Simulation summary

- a-La20.2Si16.5O63.3: r²SCAN+rVV10 (remark: a learned potential made the glass) vibrational entropy at 300 K 2.47 k_B per atom, zero-point energy 76.0 meV/atom
- AuNiAgO4 in Imma, no. 74: r²SCAN+U vibrational entropy (50 K) 17.5 J/(mol K), vibrational entropy (100 K) 49.0 J/(mol K), vibrational entropy (200 K) 111.3 J/(mol K), vibrational entropy (298 K) 163.1 J/(mol K), vibrational entropy (600 K) 271.6 J/(mol K), vibrational entropy (1000 K) 357.7 J/(mol K)